{"compound": "Cu2CrS4", "space_group": "P-42m", "method": "rVV10", "energy of formation [eV/atom]": -0.48}
{"compound": "Bi2CdS4", "space_group": "C2/m", "system": "no spin", "method": "r2SCAN+rVV10", "energy of formation [eV/atom]": -0.55}
{"compound": "Cu3Al", "space_group": "P63/mmc", "method": "DFT (PBEsol)", "energy of formation [eV/atom]": -0.20, "experiment": "Cu3Al (phase not stated): formation enthalpy = -16.8 kcal/mol (298 K)"}
{"compound": "LiNi12O13", "space_group": "No. 148", "method": "r2SCAN meta-GGA", "energy of formation [eV/atom]": -1.22}
{"compound": "CrPSe", "space_group": "No. 198", "method": "r2SCAN meta-GGA", "energy of formation [eV/atom]": -0.55}
{"compound": "Cs3SbSe3", "space_group": "No. 198", "method": "r2SCAN+rVV10", "energy of formation [eV/atom]": -1.16}
{"compound": "NbS4Tl3", "space_group": "No. 217", "method": "r2SCAN meta-GGA", "energy of formation [eV/atom]": -0.82}
{"compound": "Ba4Ga4Se12Sn", "space_group": "No. 114", "method": "DFT (PBEsol)", "energy of formation [eV/atom]": -1.17}
{"compound": "Cs2Ca2P6O18·2H2O", "space_group": "No. 14", "method": "r2SCAN meta-GGA", "energy of formation [eV/atom]": -2.36}
{"compound": "MoRu2Ti3", "space_group": "No. 123", "method": "DFT (PBEsol)", "energy of formation [eV/atom]": -0.53}
{"compound": "Ni3SiTa2", "space_group": "No. 194", "method": "r2SCAN meta-GGA", "energy of formation [eV/atom]": -0.51}
{"compound": "Ba3Nb5O15", "space_group": "P4/mbm", "method": "r2SCAN meta-GGA", "energy of formation [eV/atom]": -3.12}